compound; symmetry; case; method; remark; result; lab value
Ca2Rh2CuSi3; Amm2; -; r2SCAN; -; "distance to the convex hull 0.0 meV per atom; crystal binding energy relative to isolated atoms 4.94 eV/atom; electronic DOS g(EF) 0.32 per eV per atom; unrenormalized Sommerfeld coefficient γ0 6.08 mJ/(mol K²); density ρ 5.12 g/cm^3"; -
Pr3Au3Bi4; I-43d; -; r²SCAN+rVV10; -; "phonon entropy at 50 K 95 J/(mol K); phonon entropy at 100 K 224 J/(mol K); phonon entropy at 200 K 384 J/(mol K); phonon entropy at 298 K 481 J/(mol K); phonon entropy at 600 K 654 J/(mol K); phonon entropy at 1000 K 781 J/(mol K)"; -
CrAl2ScN; P4/mmm, #123; -; PBEsol+DMFT; -; γel 20.830 mJ/(mol K²); -
PrCo2As2; I4/mmm; -; r2SCAN; -; "distance to the convex hull 65 meV per atom; electronic DOS g(EF) 0.42 per eV per atom; unrenormalized Sommerfeld coefficient γ0 4.95 mJ/(mol K²); density ρ 8.08 g/cm^3; total magnetization excluding 4f moments 1.91 μB per formula unit"; -
CsAg2I3; Pnma, #62; -; r²SCAN+rVV10; -; "phonon entropy at 50 K 102.6 J/(mol K); phonon entropy at 100 K 188.4 J/(mol K); phonon entropy at 200 K 286.8 J/(mol K); phonon entropy at 298 K 345.6 J/(mol K); phonon entropy at 600 K 449.4 J/(mol K); phonon entropy at 1000 K 525.6 J/(mol K)"; -
La2TiIr4Ga3; P-4m2, #115; -; r2SCAN; -; "distance to the convex hull 21 meV per atom; crystal binding energy relative to isolated atoms 5.80 eV/atom; electronic DOS g(EF) 0.52 per eV per atom; unrenormalized Sommerfeld coefficient γ0 12.3 mJ/(mol K²); density ρ 11.34 g/cm^3; formation energy with SOC -0.830 eV/atom"; -
melilite-type Y2Be2GeO7; -; -; r2SCAN; -; "heat capacity at constant volume (50 K) 20 J/(mol K); heat capacity at constant volume (100 K) 72 J/(mol K); heat capacity at constant volume (200 K) 152 J/(mol K); heat capacity at constant volume (298 K) 203 J/(mol K); heat capacity at constant volume (600 K) 265 J/(mol K); heat capacity at constant volume (1000 K) 286 J/(mol K)"; -
Sr2Fe2OSe2F2; I4/mmm; -; r2SCAN; -; "phonon entropy at 50 K 27.0 J/(mol K); phonon entropy at 100 K 92.7 J/(mol K); phonon entropy at 200 K 206.1 J/(mol K); phonon entropy at 298 K 286.2 J/(mol K); phonon entropy at 600 K 435.6 J/(mol K); phonon entropy at 1000 K 549.0 J/(mol K)"; -
MgHgSeS; R3m, #160; -; self-consistent phonons (a learned potential corrected by r²SCAN+rVV10, on DFT's structure as the potential relaxed it when warm); -; "vibrational entropy at 300 K from SCPH with an r2SCAN-corrected machine-learning potential 151.2 J/(mol K); SCPH phonon free energy at 300 K using a machine-learned potential corrected to r2SCAN -35.6 meV per atom; volume at 300 K from SCPH with an r2SCAN-corrected machine-learned potential 25.77 Å³/atom; anharmonicity score σ^A at 300 K from SCPH using an r2SCAN+rVV10-corrected MLIP 0.32"; -
Pr3Si6N11; P4bm, #100; -; r2SCAN; -; "phonon entropy at 50 K 14 J/(mol K); phonon entropy at 100 K 60 J/(mol K); phonon entropy at 200 K 170 J/(mol K); phonon entropy at 298 K 276 J/(mol K); phonon entropy at 600 K 538 J/(mol K); phonon entropy at 1000 K 770 J/(mol K)"; -
MnPd6Sn; P4/mmm, #123; -; r2SCAN; -; "distance to the convex hull 13 meV per atom; crystal binding energy relative to isolated atoms 4.31 eV/atom; electronic DOS g(EF) 0.63 per eV per atom; unrenormalized Sommerfeld coefficient γ0 11.84 mJ/(mol K²); density ρ 10.92 g/cm^3; formation energy with SOC -0.415 eV/atom"; -
Sn0.66Mg0.25Si0.09O1.75 glass; -; -; r²SCAN+rVV10; a learned potential made the glass; "lattice vibrational entropy at 300 K 2.21 k_B per atom; zero point energy EZP 72.9 meV per atom"; -
Sr4Pd4Al; P42/n; -; r2SCAN; -; "distance to the convex hull 74 meV per atom; crystal binding energy relative to isolated atoms 3.60 eV/atom; electronic DOS g(EF) 0.51 per eV per atom; unrenormalized Sommerfeld coefficient γ0 10.80 mJ/(mol K²); density ρ 5.47 g/cm^3"; -
Hf4Fe; I4/m, #87; at 6 GPa; PBEsol+DMFT; -; γel 17.930 mJ/(mol K²); -
Ti2MnSi3; P63/mmc; -; r2SCAN; -; "distance to the convex hull 88 meV per atom; crystal binding energy relative to isolated atoms 5.00 eV/atom; electronic DOS g(EF) 0.60 per eV per atom; unrenormalized Sommerfeld coefficient γ0 8.46 mJ/(mol K²); density ρ 4.98 g/cm^3"; -
La5Ir2In2; Cmce, #64; -; r2SCAN; -; "distance to the convex hull 70 meV per atom; crystal binding energy relative to isolated atoms 4.95 eV/atom; electronic DOS g(EF) 0.74 per eV per atom; unrenormalized Sommerfeld coefficient γ0 15.75 mJ/(mol K²); density ρ 8.15 g/cm^3; formation energy with SOC -0.635 eV/atom"; -
Co3Sn4; R-3m; -; PBEsol+DMFT; -; γel 19.292 mJ/(mol K²); -
FeSO4; Pnma, #62; -; r²SCAN+U; -; "phonon entropy at 50 K 6.6 J/(mol K); phonon entropy at 100 K 27.6 J/(mol K); phonon entropy at 200 K 70.2 J/(mol K); phonon entropy at 298 K 105.0 J/(mol K); phonon entropy at 600 K 184.8 J/(mol K); phonon entropy at 1000 K 253.8 J/(mol K)"; FeSO4 (phase not stated): standard entropy = 121 J/(mol K) (298 K)
Th2TlH4; I4/mcm, #140; -; r2SCAN; -; "distance to the convex hull 0.0 meV per atom; crystal binding energy relative to isolated atoms 3.85 eV/atom; electronic DOS g(EF) 0.19 per eV per atom; unrenormalized Sommerfeld coefficient γ0 3.08 mJ/(mol K²); density ρ 11.19 g/cm^3; formation energy with SOC -0.538 eV/atom"; -
marcasite-type FeSe2; Pnnm, #58; -; PBEsol; -; "lowest zone-centre optic mode frequency (negative when imaginary) 149.5 cm-1; directionally averaged linear coefficient of thermal expansion (CTE) at 300 K 8.491 ppm/K; overall Grueneisen parameter (T = 300 K) 1.511; Cp (300 K) 68.25 J/(mol K); S at 298.15 K 76.53 J/(mol K)"; heat capacity = 72.96 J/(mol K) (marcasite, 298.68 K), standard entropy = 86.82 J/(mol K) (298 K)
Ti2VSe6; C2/m, #12; with the lattice vectors of Mo2VSe6; PBEsol+DMFT; -; γel 20.673 mJ/(mol K²); -
LaHf2Zn9; R-3m, #166; -; r2SCAN; -; "distance to the convex hull 10 meV per atom; crystal binding energy relative to isolated atoms 2.80 eV/atom; electronic DOS g(EF) 0.48 per eV per atom; unrenormalized Sommerfeld coefficient γ0 13.7 mJ/(mol K²); density ρ 8.91 g/cm^3; formation energy with SOC -0.308 eV/atom"; -
ScZr2Al6; P6/mmm, #191; -; r2SCAN; -; "distance to the convex hull 80 meV per atom; crystal binding energy relative to isolated atoms 4.61 eV/atom; electronic DOS g(EF) 0.34 per eV per atom; unrenormalized Sommerfeld coefficient γ0 7.11 mJ/(mol K²); density ρ 3.99 g/cm^3"; -
Ta3Nb2CN4; P3m1, #156; -; PBEsol+DMFT; -; γel 6.83 mJ/(mol K²); -